{"compound": "SrHfO3", "space_group": "Pnma", "system": "Co on Hf's site", "method": "r²SCAN with HSE06 band edges", "(0/-1) charge transition level above the VBM [eV]": 1.80, "(0/-1) charge transition level below the CBM [eV]": 4.05, "(-1/-2) charge transition level above the VBM [eV]": 2.96, "(-1/-2) charge transition level below the CBM [eV]": 2.90, "(-2/-3) charge transition level above the VBM [eV]": 5.22, "(-2/-3) charge transition level below the CBM [eV]": 0.63}
{"compound": "Si5O25P6", "space_group": "R-3", "system": "F substitutional on O, Wyckoff position 18f (0.06, 0.21, 0.96)", "method": "DD-RSH-CAM", "(+1/-1) charge transition level above the VBM [eV]": 7.00, "(+1/-1) charge transition level below the CBM [eV]": 3.92}
{"compound": "K3SeO4F", "space_group": "I4/mcm", "system": "O self-interstitial", "method": "DD-RSH-CAM", "(+2/+1) charge transition level above the VBM [eV]": 1.21, "(+2/+1) charge transition level below the CBM [eV]": 8.39, "(+1/0) charge transition level above the VBM [eV]": 3.54, "(+1/0) charge transition level below the CBM [eV]": 6.05, "(0/-1) charge transition level above the VBM [eV]": 6.32, "(0/-1) charge transition level below the CBM [eV]": 3.28}
{"compound": "tetragonal SiS2", "space_group": "I-42d", "system": "Si on S's site", "method": "r²SCAN with HSE06 band edges", "remark": "further charges may be stable", "(-1/-2) charge transition level above the VBM [eV]": 4.02, "(-1/-2) charge transition level below the CBM [eV]": 0.18}